Calculated properties

According to MACE-MPA-0+D3(BJ) (machine-learned potential), rhombohedral KNbS<sub>3</sub> (space group No. 160) has a volume of the conventional unit cell (hexagonal axes) of 348.1 Å³ and a number of formula units Z of 3.